Task: estimate the r2SCAN result for hexagonal Y₃PdAl₃Si₂ (yttrium palladium aluminum silicide) (space group P-62m, no. 189).
Answer: reflectivity at 450 nm 51 %, reflectivity at 550 nm 50 %, reflectivity at 633 nm 51 % and reflectivity at 650 nm 50 %